Computed values

Rb3MnH5 (rubidium manganese hydride) [#140]
functional: r²SCAN
volume of the unit cell: 753.8 Å³
number of formula units Z: 4

LiYS2 (lithium yttrium sulfide) [#141]
functional: LDA
cell volume (Z = 4): 307.9 Å³
volume per atom: 19.24 Å³

ClGaH2O2 [#15]
functional: r²SCAN
volume of the conventional unit cell: 386.4 Å³
number of formula units Z: 4

TaNbN (tantalum niobium nitride) [#157]
functional: GGA-PBEsol
unit cell volume (Z = 3): 118.3 Å³

TbCoGa3 intermetallic [#221]
functional: GGA-PBE
unit-cell volume: 254.4 Å³
number of atoms in the cell: 15
volume per atom: 16.96 Å³

double perovskite In2MnNiO6
functional: r2SCAN+rVV10
cell volume: 204.8 Å³
number of formula units Z: 2

Zr2TiAu intermetallic [#123]
functional: GGA-PBEsol
volume of the conventional unit cell (Z = 1): 77.46 Å³

Ti4RuNi3Si4 (titanium ruthenium nickel silicide) [#6]
functional: GGA-PBEsol
unit-cell volume (Z = 1): 158.0 Å³

As3BiGa4 [#38]
functional: vdW-DF-cx
cell volume V: 413.0 Å³
number of formula units Z: 2
volume per atom: 25.82 Å³

Ca2PbI6 (calcium lead iodide) [#162]
functional: r2SCAN+rVV10
volume of the conventional unit cell: 369.3 Å³
number of formula units Z: 1
volume per atom: 41.03 Å³

Mg4PdCu2 intermetallic [#166]
functional: BEEF-vdW
unit cell volume (hexagonal axes, Z = 3): 379.8 Å³

TaTiRu6 intermetallic [#123]
functional: PET-OMAD-S (machine-learned potential)
conventional cell volume: 112.2 Å³
number of atoms in the cell: 8

InGaTe2 [P3m1]
functional: PET-OMat-S+D3(BJ) (machine-learned potential)
unit-cell volume (8 atoms): 259.3 Å³
volume per atom: 32.41 Å³

Mg2HgS3 [Cmc21]
functional: r²SCAN
cell volume (Z = 4): 569.0 Å³
volume per atom: 23.71 Å³

Ga2Te3 (gallium telluride) [#44]
functional: r2SCAN+rVV10
cell volume: 313.2 Å³
number of formula units Z: 2

Pb4As (lead arsenide) [#139]
functional: SevenNet-0 (machine-learned potential)
unit-cell volume (Z = 2): 299.1 Å³

AgCuLiTaTe4 [#16]
functional: r²SCAN
unit cell volume: 252.8 Å³
number of atoms in the cell: 8

MgCd3S2Se2 [Fmm2]
functional: r²SCAN
unit cell volume: 843.5 Å³
number of formula units Z: 4

Ti3Fe2NiGe3 (titanium iron nickel germanide) [#38]
functional: r²SCAN
unit-cell volume: 252.0 Å³
number of atoms in the cell: 18

GeNi3Pd3Si5 [#99]
functional: r2SCAN+rVV10
volume of the conventional unit cell: 155.7 Å³
number of atoms in the cell: 12
volume per atom: 12.97 Å³

Cu5Sn intermetallic [#155]
functional: GGA-PBE
unit cell volume (hexagonal axes): 246.2 Å³
number of atoms in the cell: 18

HgPb2S2Se [#156]
functional: GGA-PBE
unit-cell volume: 159.1 Å³
number of formula units Z: 1

cubic double perovskite AlO6SbSr2
functional: GGA-PBEsol
volume of the conventional unit cell (40 atoms): 470.0 Å³

Ni2PtCu4Al3 intermetallic [#156]
functional: GGA-PBEsol
volume of the conventional unit cell: 137.3 Å³
number of atoms in the cell: 10
volume per atom: 13.73 Å³